First-principles data

Crystal; Symmetry; Theory; Coherence length without defects in r2SCAN, with any correction for spin-orbit coupling [nm]; Product of λ and the phonons' mean square energy in r2SCAN, with any correction for spin-orbit coupling [meV²]; Logarithmic mean energy of the phonons that couple in r2SCAN, with any correction for spin-orbit coupling [meV]
Hf5N4; R-3m; Eliashberg theory (on r2SCAN's linear response, with PBEsol's spin-orbit correction); 22; 877; 16.8